{"formula": "monoclinic Ga3Al2N2As3", "sg": "Cm, monoclinic", "xc": "DFT-PBEsol", "unit cell volume (Z = 2) [Å³]": 343.4}
{"formula": "fluoborite (Mg3(BO3)F3)", "xc": "DFT-r2SCAN", "cell volume (20 atoms) [Å³]": 207.4}
{"formula": "hexagonal sodium aluminate", "sg": "P6_3/mmc, hexagonal", "xc": "PBEsol+D3", "unit cell volume [Å³]": 88.41, "number of atoms in the cell": 8}
{"formula": "In5NP3As", "sg": "Imm2", "xc": "DFT-r2SCAN", "cell volume V [Å³]": 476.9, "number of formula units Z": 2}
{"formula": "Ga2InN3", "sg": "P3m1", "xc": "MACE-MPA-0 (machine-learned potential)", "volume of the conventional unit cell [Å³]": 78.20, "number of formula units Z": 1}
{"formula": "rocksalt tantalum carbide", "sg": "Fm-3m, cubic", "xc": "PET-OMAD-S (machine-learned potential)", "unit cell volume [Å³]": 87.53, "number of formula units Z": 4}
{"formula": "monoclinic Sc2SnSe2S2", "sg": "Cm, monoclinic", "xc": "SOGGA", "volume of the conventional unit cell [Å³]": 333.1, "number of formula units Z": 2}
{"formula": "orthorhombic FeCo3Ni4", "sg": "Immm, orthorhombic", "xc": "MACE-MPA-0 (machine-learned potential)", "volume of the conventional unit cell [Å³]": 177.0, "number of atoms in the cell": 16}
{"formula": "orthorhombic La5P4Sb", "sg": "Immm, orthorhombic", "xc": "DFT-PBEsol", "unit cell volume (20 atoms) [Å³]": 560.1}
{"formula": "tetragonal Pd8Ge", "sg": "I4/mmm, tetragonal", "xc": "DFT-r2SCAN", "cell volume V [Å³]": 266.6, "number of formula units Z": 2}
{"formula": "hexagonal V4InAlC2", "sg": "P-6m2, hexagonal", "xc": "DFT-HSE06", "unit cell volume [Å³]": 98.57, "number of formula units Z": 1}
{"formula": "monoclinic CuGe2As3", "sg": "Cc, monoclinic", "xc": "DFT-r2SCAN", "volume of the unit cell [Å³]": 527.0, "number of atoms in the cell": 24}
{"formula": "cubic La3Mg", "sg": "Pm-3m, cubic", "xc": "DFT-PBEsol", "cell volume (Z = 1) [Å³]": 126.8, "volume per atom [Å³]": 31.71}
{"formula": "trigonal Hg2Mg4S3Se3", "sg": "P3m1, trigonal", "xc": "DFT (LDA)", "unit cell volume [Å³]": 293.4, "number of formula units Z": 1}
{"formula": "tetragonal TaW6Co", "sg": "P4/mmm, tetragonal", "xc": "r²SCAN+rVV10", "unit cell volume [Å³]": 124.4, "number of atoms in the cell": 8}
{"formula": "tetragonal La4Ga2C", "sg": "I4/mmm, tetragonal", "xc": "DFT-r2SCAN", "unit-cell volume [Å³]": 410.8, "number of atoms in the cell": 14, "volume per atom [Å³]": 29.34}